When Mg2Ga3Al3 (Pmmm) is calculated with r2SCAN, the width of the hyperbolic region is 0.00 eV and the average interband ε₂ between 800 and 2500 nm is 56.
We ran r2SCAN on La2Pt4AuSi3 (P-4m2) and found that its width of the hyperbolic region is 0.00 eV and its average interband ε₂ between 800 and 2500 nm is 34.
When Au2SnTe3 (P-3m1, trigonal) is calculated with r2SCAN+rVV10, the width of the hyperbolic region is 0.00 eV and the average interband ε₂ between 800 and 2500 nm is 69.
When CaPdAl (Imma, orthorhombic) is calculated with r2SCAN, the width of the hyperbolic region is 0.00 eV and the average interband ε₂ between 800 and 2500 nm is 35.
We ran r2SCAN on Ti6PdSb2 (P-62m) and found that its width of the hyperbolic region is 0.00 eV and its average interband ε₂ between 800 and 2500 nm is 39.
When MgPdZn (Imma, orthorhombic) is calculated with r2SCAN, the width of the hyperbolic region is 0.00 eV and the average interband ε₂ between 800 and 2500 nm is 35.
When CaYbNi4Ge2 (P-6m2, hexagonal) is calculated with r2SCAN, the width of the hyperbolic region is 0.00 eV and the average interband ε₂ between 800 and 2500 nm is 21.
When ScCu2Al2 (I4/mmm) is calculated with r2SCAN, the width of the hyperbolic region is 0.00 eV and the average interband ε₂ between 800 and 2500 nm is 28.